ordered Zn0.5Hg0.5S (Cm)
functional: Stillinger-Weber (force field)
unit-cell volume: 535.9 Å³
number of atoms in the cell: 24

PtSc6S4 (Cmcm)
functional: r2SCAN
cell volume V (Z = 4): 822.8 Å³

BaO6SnSrZr (P4/nmm)
functional: PBEsol
conventional cell volume (20 atoms): 279.7 Å³

Ag2Ni (P-3m1)
functional: WC
unit cell volume: 44.04 Å³
number of formula units Z: 1

NpS4Y3 (R-3m)
functional: r2SCAN
conventional cell volume (hexagonal axes): 514.6 Å³
number of atoms in the cell: 24

AlNiRuW (F-43m)
functional: PBEsol
unit-cell volume (Z = 4): 211.5 Å³
volume per atom: 13.22 Å³

LiNaNb2O6 (Pmm2)
functional: PBEsol
cell volume V: 124.3 Å³
number of formula units Z: 1

ordered Ge0.25Si0.75O2 (P3)
functional: PET-OMat-S (machine-learned potential)
unit cell volume: 199.4 Å³
number of atoms in the cell: 12

CaTi2Ta4N10 (Cm)
functional: r2SCAN
unit cell volume: 411.1 Å³
number of formula units Z: 2
volume per atom: 12.09 Å³

Ga4InP5 (I-4)
functional: PET-OMAD-S (machine-learned potential)
unit cell volume: 421.4 Å³
number of formula units Z: 2

Li4OS5Sn2 (Cm)
functional: SevenNet-0 (machine-learned potential)
unit cell volume (Z = 2): 481.6 Å³

Pd5Pt (C2/m)
functional: PBEsol
unit cell volume: 175.3 Å³
number of atoms in the cell: 12

Te3SeO8 (C2)
functional: HSEsol
cell volume V (Z = 2): 340.2 Å³

Cs12Pb12B12Se37 (P1)
functional: r2SCAN+rVV10
unit cell volume (73 atoms): 2300 Å³

PdPtTe2 (P-3m1)
functional: r2SCAN
unit cell volume (4 atoms): 87.44 Å³

AgO7ScV2 (C2)
functional: PET-OMat-S+D3(BJ) (machine-learned potential)
cell volume: 307.5 Å³
number of formula units Z: 2

Pt3W (P63/mmc)
functional: EAM (force field)
unit cell volume (Z = 2): 128.3 Å³
volume per atom: 16.04 Å³

Cd2Ga2O5 (R3m)
functional: SevenNet-l3i5 (machine-learned potential)
cell volume V (hexagonal axes, Z = 3): 355.3 Å³
volume per atom: 13.16 Å³

Cd2Hf (P63/mmc)
functional: PET-MAD-S 1.6 (machine-learned potential)
unit cell volume (Z = 4): 247.7 Å³

AcLaSe4Tl2 (P2/m)
functional: r2SCAN
volume of the conventional unit cell: 268.0 Å³
number of atoms in the cell: 8

Ge3Si3N8 (P-6)
functional: PBEsol
unit cell volume: 159.3 Å³
number of formula units Z: 1

Cu2IrNi (P4mm)
functional: revTPSS
cell volume V (Z = 1): 47.38 Å³

Ag4Ge (P4/nbm)
functional: PBEsol
remark: doubtful: two programs disagree under PBEsol
volume of the conventional unit cell: 175.4 Å³
number of formula units Z: 2

Zr2Ti3Si4 (P21/c)
functional: PBEsol
volume of the unit cell (18 atoms): 285.8 Å³

N8Sc9Sn2 (P-3m1)
functional: r2SCAN
unit-cell volume: 252.7 Å³
number of atoms in the cell: 19

pyrite-type GeN2 (Pa-3)
functional: MS2
unit cell volume (12 atoms): 103.9 Å³

ordered In0.5Ga1.5O3 (R3)
functional: MACE-MPA-0 (machine-learned potential)
cell volume V (hexagonal axes, 30 atoms): 322.0 Å³

Cu3LaO4 (Pm-3n)
functional: r2SCAN
cell volume V: 190.1 Å³
number of atoms in the cell: 16

CrNi2O8W (P2)
functional: r2SCAN
unit cell volume: 119.5 Å³
number of atoms in the cell: 12

KH3Se2O6 (Pbcn)
functional: optB88-vdW
volume of the conventional unit cell (Z = 4): 624.0 Å³

Hf7O32Sr16Te (P1)
functional: PBE0
volume of the unit cell: 860.7 Å³
number of formula units Z: 1

cubic Li3Bi (Fm-3m)
functional: PBEsol
unit cell volume (16 atoms): 297.3 Å³